Computed values

rhombohedral gallium(III) fluoride by r2SCAN0 -> E_f -3.03 eV per atom; vs measured: formation enthalpy -1163 kJ/mol (298 K)
tetragonal ordered Mg₀.₅Zn₀.₅S [#115] by HSE06 -> E_f -1.26 eV per atom
tetragonal CuCd₂InS₄ [#121] by HSE06 -> E_f -0.70 eV per atom
rhombohedral ordered NiTe₀.₅Se₁.₅ [#166], free-standing 2D crystal, 1 monolayer by rVV10 -> E_f -0.07 eV per atom